First-principles data

Zn<sub>2</sub>TaN<sub>3</sub> (space group Cmc2<sub>1</sub>) by PET-MAD-S 1.6+D3(BJ) (machine-learned potential) -> unit-cell volume (Z = 4) 297.1 Å³
La<sub>6</sub>Zn<sub>4</sub>AlSn (space group I4/mmm) by r²SCAN -> unit-cell volume 658.5 Å³, number of atoms in the cell 24
Sc4P3S (space group Cmmm) by r²SCAN -> unit-cell volume 296.3 Å³, number of formula units Z 2, volume per atom 18.52 Å³
ZrWSi4 (space group C2/m) by LDA -> unit-cell volume (12 atoms) 175.2 Å³, volume per atom 14.60 Å³
Ni3In6Pb (space group Pmmn) by r²SCAN -> unit-cell volume (Z = 2) 401.4 Å³
Ti<sub>3</sub>Zn<sub>2</sub>Al<sub>2</sub> (space group Cmmm) by r²SCAN -> unit-cell volume (14 atoms) 217.6 Å³
neodymium monotelluride (space group Fm-3m) by GGA-PBE -> unit-cell volume (8 atoms) 268.0 Å³, volume per atom 33.50 Å³
Li<sub>2</sub>CaTiO<sub>4</sub> (space group I-42m) by r²SCAN -> unit-cell volume 178.2 Å³, number of formula units Z 2
W<sub>5</sub>Mo<sub>3</sub> (space group P2) by GGA-PBE -> unit-cell volume 128.3 Å³, number of atoms in the cell 8
Ti<sub>2</sub>WB<sub>2</sub> (space group P4/mbm) by HSE12s -> unit-cell volume 113.5 Å³, number of formula units Z 2
Pd<sub>3</sub>Ga (space group Pm-3m) by WC -> unit-cell volume (Z = 1) 57.82 Å³
BaCaMg<sub>4</sub>P<sub>4</sub> (space group P2/m) by rSCAN -> unit-cell volume 233.3 Å³, number of formula units Z 1
copper diselenide (space group P6<sub>3</sub>/mmc) by r2SCAN+rVV10 -> unit-cell volume (6 atoms) 122.3 Å³
bismuth dioxide (space group C2/c) by r²SCAN -> unit-cell volume (24 atoms) 342.9 Å³
BaSr<sub>2</sub>LaIn<sub>4</sub> (space group I4/mmm) by SevenNet-0 (machine-learned potential) -> unit-cell volume (32 atoms) 1097 Å³
Mg<sub>3</sub>Cd<sub>4</sub> (space group C2/m) by PET-OMat-S (machine-learned potential) -> unit-cell volume (14 atoms) 309.7 Å³